r²SCAN gives CaEr2S4 (Pnma) a cell volume V (28 atoms) of 646.5 Å³.